1. 2H-copper aluminum dioxide (P63/mmc, #194): GW (G₀W₀@PBEsol) calculated Eg 3.17 eV
2. rock-salt KCl (Fm-3m), at 4 GPa: GW (G₀W₀@PBE) calculated Eg 8.54 eV [measured: KCl (rock salt, Fm-3m) at ambient pressure: band gap = 8.7 eV (mostly low-temperature values)]
3. cubic titanium(IV) oxide (Fm-3m, #225): PBE calculated Eg 1.12 eV [measured: TiO2 (phase not stated): band gap = 3.2 eV (bulk)]
4. NH4GaBr2 (P1): r2SCAN calculated Eg 2.37 eV
5. zinc-blende AlP (F-43m): PW91 calculated Eg 1.64 eV [measured: band gap = 2.45 eV (300 K)]
6. monoclinic BaSi2O4(OH)2·2H2O (P21/c, #14): HSE06 calculated Eg 7.02 eV
7. orthorhombic Tl2HgO2 (C2221, #20): HSE06 calculated Eg 2.06 eV
8. hexagonal trilithium antimonide: HSEsol calculated Eg 0.95 eV [measured: band gap = 1.0 eV (hexagonal, n-type photocathode)]
9. 27R-carborundum (R3m, #160): r2SCAN calculated Eg 2.39 eV [measured: SiC (6H, P63mc): band gap = 3.02 eV]
10. rhombohedral CsSr2InCl6 (R3, #146): HSE06 calculated Eg 4.75 eV
11. wurtzite aluminium nitride: GW (G₀W₀@PBE) calculated Eg 5.77 eV [measured: band gap = 6.2 eV (2H, 300 K)]
12. alpha-gallium mononitride, +1.5% axial strain in the [11-20] direction: vdW-DF-cx calculated Eg 1.73 eV [measured: unstrained GaN (hexagonal, P63mc): band gap = 3.4 eV]